Computed values

Sr$_3$V$_2$Se$_7$ (space group I4/mmm) | PET-OMat-S (machine-learned potential) | cell volume: 619.0 Å³ | number of formula units Z: 2
Sc$_5$C$_3$N (space group P6$_3$mc) | GGA-PBEsol | unit cell volume: 273.7 Å³ | number of atoms in the cell: 18
WNbS4 (space group P-6m2) | GFN1-xTB (tight binding) | cell volume (6 atoms): 100.7 Å³
Ga$_5$Al$_3$N$_6$As$_2$ (space group P3m1) | HSEsol | volume of the unit cell (16 atoms): 210.7 Å³ | volume per atom: 13.17 Å³
NaAgO$_2$ (space group C2/c) | r2SCAN+D4 | cell volume V (Z = 4): 232.6 Å³
TiNbCo$_2$Pt$_2$Al$_2$ (space group C222) | MACE-MPA-0 (machine-learned potential) | unit cell volume (Z = 2): 226.8 Å³ | volume per atom: 14.18 Å³
La$_9$Ga$_4$ (space group I4/m) | MACE-MPA-0 (machine-learned potential) | unit cell volume (Z = 2): 785.3 Å³
Ca$_2$InGa$_2$ (space group C2/m) | r²SCAN | cell volume V: 498.4 Å³ | number of atoms in the cell: 20
Sc4MnCu3 (space group Pmmm) | GGA-PBEsol | volume of the unit cell: 130.4 Å³ | number of formula units Z: 1 | volume per atom: 16.30 Å³
TiGaB (space group P$\bar{6}$m2) | GGA-PBEsol | unit-cell volume: 35.81 Å³ | number of formula units Z: 1 | volume per atom: 11.94 Å³
Mg$_4$Ag$_5$Zn (space group P4/mmm) | GGA-PBEsol | cell volume (10 atoms): 171.3 Å³
TiNiAl$_2$ (space group P3m1) | EAM (force field) | cell volume V (4 atoms): 62.86 Å³
K$_2$VCS (space group P$\bar{6}$m2) | GGA-PBE | cell volume V: 115.5 Å³ | number of atoms in the cell: 5 | volume per atom: 23.11 Å³
ZrVSiGe (space group Pmm2) | PET-MAD-S 1.6 (machine-learned potential) | conventional cell volume (Z = 2): 130.5 Å³
Ba$_3$Ge$_{15}$Si$_8$ (space group R3c) | r²SCAN | unit cell volume (hexagonal axes, Z = 6): 3608 Å³
SiTiC (space group Cmmm) | GGA-PBEsol | unit cell volume: 138.4 Å³ | number of atoms in the cell: 12 | volume per atom: 11.53 Å³
Ag$_2$Al (space group P$\bar{6}$2m) | PET-OMAD-S (machine-learned potential) | conventional cell volume (Z = 3): 144.6 Å³
WAlS$_3$O (space group P$\bar{1}$) | PET-OMAD-S (machine-learned potential) | cell volume (Z = 2): 208.8 Å³
La3Ni2O6 (space group I4/mmm) | r²SCAN | conventional cell volume (Z = 2): 302.1 Å³ | volume per atom: 13.73 Å³
CeAuSiH (space group P$\bar{3}$m1) | r²SCAN | volume of the unit cell: 135.4 Å³ | number of atoms in the cell: 8
LiYPtSn (space group F$\bar{4}$3m) | r²SCAN | conventional cell volume: 301.3 Å³ | number of formula units Z: 4 | volume per atom: 18.83 Å³
ScAgAs2 (space group P4/nmm) | r²SCAN | unit-cell volume (8 atoms): 149.7 Å³
MoCo$_9$ (space group P$\bar{6}$m2) | EAM (force field) | unit cell volume: 117.3 Å³ | number of formula units Z: 1
Ba2LaHfO6 (space group C2/m) | HSEsol | volume of the unit cell: 323.6 Å³ | number of formula units Z: 2
InBNAs (space group P$\bar{6}$m2) | LDA | cell volume V (Z = 1): 71.15 Å³
MgScZnNi (space group F$\bar{4}$3m) | GGA-PBEsol | conventional cell volume (Z = 4): 251.6 Å³
Sr$_5$Ti$_3$Si$_{16}$N$_{28}$ (space group P$\bar{4}$3m) | r²SCAN | conventional cell volume (Z = 1): 578.2 Å³
YNbF$_6$ (space group P6$_3$/mmc) | r²SCAN | cell volume (32 atoms): 624.6 Å³
Y$_2$NBi (space group P4/nmm) | r²SCAN | unit-cell volume: 187.4 Å³ | number of atoms in the cell: 8
MgTeO$_4$ (space group I$\bar{4}$) | GGA-PBEsol | cell volume: 264.4 Å³ | number of formula units Z: 2
Ba4Sn3 (space group I-43d) | r2SCAN+rVV10 | volume of the unit cell: 1158 Å³ | number of atoms in the cell: 28
LiNbFeSn (space group F$\bar{4}$3m) | optB86b-vdW | volume of the unit cell (Z = 4): 230.9 Å³